First-principles data

1. As₂Cs₂SSe₄Te in #1: r²SCAN-L (remark: doubtful: it includes the strain energy of another functional's geometry) enthalpy of formation -0.48 eV per atom